Simulation summary

monoclinic GaSe in No. 12 (at 600 K) was studied in r²SCAN+rVV10, where its median group velocity of heat-carrying phonons along the direction of lowest thermal conductivity equals 0.86 km s⁻¹ and its median τph (heat carriers, lowest-κ direction) equals 29 ps.

Within DFT-r2SCAN, orthorhombic CuTbB5O10 in No. 72 (at 300 K) is found to have a median group velocity of heat-carrying phonons along the direction of lowest thermal conductivity of 2.3 km s⁻¹ and a median τph (heat carriers, lowest-κ direction) of 8.5 ps.

Within r²SCAN+rVV10, VTe in P4/nmm (at 300 K) is found to have a median velocity of phonons carrying heat along the best-conducting direction of 1.5 km s⁻¹ and a median heat-carrier lifetime in the most thermally conductive direction of 21 ps.

rhombohedral CsCrC2O6 in No. 148 (at 600 K) was studied in r²SCAN+U, where its median velocity of phonons carrying heat along the best-conducting direction equals 2.4 km s⁻¹ and its median heat-carrier lifetime in the most thermally conductive direction equals 1.5 ps.

Within DFT-r2SCAN, monoclinic Cu2Na2TeO6 in No. 12 (at 600 K) is found to have a median group velocity of heat-carrying phonons along the direction of lowest thermal conductivity of 1.8 km s⁻¹ and a median τph (heat carriers, lowest-κ direction) of 5.0 ps.

Within DFT-r2SCAN, CaBiO2Cl in P21/m (at 600 K) is found to have a median velocity of phonons carrying heat along the best-conducting direction of 1.9 km s⁻¹ and a median heat-carrier lifetime in the most thermally conductive direction of 2.8 ps.

monoclinic Pt2GeO6 in No. 12 (at 300 K) was studied in r²SCAN+rVV10, where its median group velocity of heat-carrying phonons along the direction of lowest thermal conductivity equals 1.3 km s⁻¹ and its median τph (heat carriers, lowest-κ direction) equals 51 ps.

Within DFT-r2SCAN, NaCaSiO3(OH) in P21 (at 300 K) is found to have a median group velocity vg of the heat carriers of 3.5 km s⁻¹.

hexagonal MoW3Se8 in No. 187 (at 300 K) was studied in r²SCAN+rVV10, where its median velocity of phonons carrying heat along the best-conducting direction equals 2.2 km s⁻¹ and its median heat-carrier lifetime in the most thermally conductive direction equals 48 ps.

orthorhombic Mn2O3F in No. 38 (at 600 K) was studied in r²SCAN+U, where its median group velocity of heat-carrying phonons along the direction of lowest thermal conductivity equals 2.1 km s⁻¹ and its median τph (heat carriers, lowest-κ direction) equals 4.3 ps.

Within DFT-r2SCAN, orthorhombic ScYS3 in No. 62 (at 300 K) is found to have a median group velocity of heat-carrying phonons along the direction of lowest thermal conductivity of 1.7 km s⁻¹ and a median τph (heat carriers, lowest-κ direction) of 3.0 ps.

Within r²SCAN+U, triclinic MnCoP2O7 in No. 1 (at 300 K) is found to have a median group velocity vg of the heat carriers of 2.8 km s⁻¹.

Within DFT-r2SCAN, monoclinic AgGeTeO6 in No. 15 (at 600 K) is found to have a median group velocity of heat-carrying phonons along the direction of lowest thermal conductivity of 1.7 km s⁻¹ and a median τph (heat carriers, lowest-κ direction) of 11 ps.

gamma-PdCl2 (at 600 K) was studied in r²SCAN+rVV10, where its median group velocity of heat-carrying phonons along the direction of lowest thermal conductivity equals 1.0 km s⁻¹ and its median τph (heat carriers, lowest-κ direction) equals 6.5 ps.

Within DFT-r2SCAN, orthorhombic Ni3Cs2S4 in No. 69 (at 300 K) is found to have a median group velocity of heat-carrying phonons along the direction of lowest thermal conductivity of 0.75 km s⁻¹ and a median τph (heat carriers, lowest-κ direction) of 8.4 ps.

Within r²SCAN+rVV10, monoclinic La2CaSe4 in No. 10 (at 300 K) is found to have a median velocity of phonons carrying heat along the best-conducting direction of 1.4 km s⁻¹ and a median heat-carrier lifetime in the most thermally conductive direction of 12 ps.